Calculations on Suzuki-type Li6MgCl8 with r2SCAN yield a magnetic moment of 0.00 μB/formula unit.
Calculations on Y3Zr2N4 [P-3m1] with rev-vdW-DF2 yield a magnetic moment of 0.00 μB/formula unit.
With r2SCAN, we obtain for Zn2Ge3O8 [P4332] a magnetic moment of 0.00 μB/formula unit.
With PBE+D2, we obtain for MnCoPdNi [Pmmm] (remark: another spin order may be lower) a magnetic moment of 6.12 μB/formula unit.
Calculations on TlMnSnCl5 [C2/c] with r2SCAN+U+rVV10 yield a magnetic moment of 0.00 μB/formula unit.
With PBEsol, we obtain for VTe2 [P6_3mc] (remark: another spin order may be lower) a magnetic moment of 1.22 μB/formula unit.
With r2SCAN+rVV10, we obtain for AgIn2AsSe2 [I-4m2] a magnetic moment of 0.00 μB/formula unit.
With r2SCAN+rVV10, we obtain for Co2TiSe3 [P2_1/m] a magnetic moment of 0.00 μB/formula unit.
Calculations on K2NiCoH6 [P-3m1] with rev-vdW-DF2+SOC (remark: another spin order may be lower) yield a magnetic moment of 1.01 μB/formula unit.
Calculations on Y5Sn3 [P6_3/mcm] with HSE06+D3 yield a magnetic moment of 0.00 μB/formula unit.
Calculations on Sc5TaN6 [C2/m] with r2SCAN yield a magnetic moment of 0.00 μB/formula unit.
With r2SCAN+rVV10, we obtain for Sc2TeSe2 [Immm] a magnetic moment of 0.00 μB/formula unit.
With r2SCAN, we obtain for LiTi2VN4 [R-3m] a magnetic moment of 0.00 μB/formula unit.
Calculations on MnCo4In3 [R-3m] with HSE06 (remark: another spin order may be lower) yield a magnetic moment of 9.92 μB/formula unit.
Calculations on A15 Nb3Pb [Pm-3n] with rVV10 yield a magnetic moment of 0.00 μB/formula unit.
Calculations on SbVO4 [Cmmm] with PBEsol (remark: other calculations of this phase find no net moment) yield a magnetic moment of 1.78 μB/formula unit.